Calculated properties

Crystal, Symmetry, Case, Method, "κ_L along the highest-κ_L direction (BTE, MLIP, 300 K) [W/m·K]", "Phonon thermal conductivity κ_ph in the direction where it is lowest, from the Boltzmann equation with an ML potential at room temperature [W/m·K]", "Lattice thermal conductivity anisotropy ratio κ_max/κ_min at room temperature (BTE, machine-learned potential)", "κ_L,avg (300 K, isotopically pure, BTE, MLIP) [W/m·K]", "Mode-averaged relative phonon linewidth ⟨Γ/ω⟩ (MLFF + BTE, 300 K) [%]"
Cu3WO6, Pa-3, temperature: 300, "Boltzmann equation in PET-OMat, on a structure that the potential relaxed and DFT didn't", 1.22, 1.22, 1.00, 1.22, 5.80